Formula, Symmetry, Functional, Remark, Result
Sc₂Th, R-3m, r2SCAN meta-GGA, -, "volume of the unit cell (hexagonal axes, Z = 3) 243.8 Å³; volume per atom 27.09 Å³"
InAg6Al, P4/mmm, rMS-RPBEl, -, volume of the conventional unit cell 139.7 Å³; number of formula units Z 1
Sb₃AsTe₆, P2₁/m, r2SCAN+D4, -, unit cell volume (20 atoms) 679.0 Å³; volume per atom 33.95 Å³
Cs₃Rb₅S₄H₄I₄, P4, r2SCAN+rVV10, -, unit-cell volume (20 atoms) 634.2 Å³
AgAsO₃, C2/m, DFT (PBEsol), -, volume of the conventional unit cell 243.0 Å³; number of formula units Z 4
Fe₂KRbSe₄, C2, r2SCAN+rVV10, -, conventional cell volume 449.0 Å³; number of atoms in the cell 16; volume per atom 28.06 Å³
ordered Ge₀.₂₅Si₀.₇₅, P-3m1, DFT (PBEsol), -, unit-cell volume 166.0 Å³; number of atoms in the cell 8; volume per atom 20.74 Å³
NiPS, P2₁3, DFT (PBE), -, volume of the unit cell (12 atoms) 171.1 Å³
KSb, P2₁/c, DFT (PBE), -, volume of the unit cell (Z = 8) 637.0 Å³
Mg₄Sb₅As₃, P1, MS2, -, unit cell volume 385.2 Å³; number of formula units Z 1
hexagonal tungsten silicide, -, vdW-DF3-opt1, -, unit-cell volume (Z = 3) 121.9 Å³
CaHgC₂O₆, R-3, r2SCAN meta-GGA, -, "volume of the unit cell (hexagonal axes, 30 atoms) 368.1 Å³"
La4Pt3O8, I4/mmm, DFT (PBEsol), -, cell volume 436.0 Å³; number of atoms in the cell 30; volume per atom 14.53 Å³
Fe₂Ba₂OSe₂F₂, I4/mmm, DFT (PBEsol), -, unit cell volume (Z = 2) 329.3 Å³; volume per atom 18.30 Å³
Ti2FeCoO6, R3, DFT (PBE), -, "cell volume V (hexagonal axes, Z = 3) 313.2 Å³; volume per atom 10.44 Å³"
CoLaSb₂, P4/nmm, HSE06 hybrid DFT, doubtful, cell volume (Z = 2) 201.7 Å³; volume per atom 25.22 Å³
PtZnCa₂N, P4/mmm, mBEEF, -, unit-cell volume 93.21 Å³; number of formula units Z 1
InGaSb2, R3m, CHGNet 0.3.0 (machine-learned potential), -, "cell volume (hexagonal axes, 48 atoms) 1588 Å³"
10H-zinc(II) sulfide, -, r2SCAN meta-GGA, -, cell volume V 391.6 Å³; number of formula units Z 10
Sn₄Sr₄O₁₁, Pm, r2SCAN meta-GGA, -, conventional cell volume 265.8 Å³; number of atoms in the cell 19
InAuHf, P4/nmm, PET-MAD-S 1.6 (machine-learned potential), -, conventional cell volume 126.9 Å³; number of atoms in the cell 6
ZnMg₃Ba₄, Pmm2, r2SCAN meta-GGA, -, volume of the conventional unit cell 344.7 Å³; number of formula units Z 1; volume per atom 43.09 Å³
Ag₄Au₃, Immm, r2SCAN meta-GGA, -, unit cell volume 243.1 Å³; number of atoms in the cell 14; volume per atom 17.37 Å³
B3 beryllium sulphide, -, PET-MAD-S 1.6 (machine-learned potential), -, cell volume (8 atoms) 115.4 Å³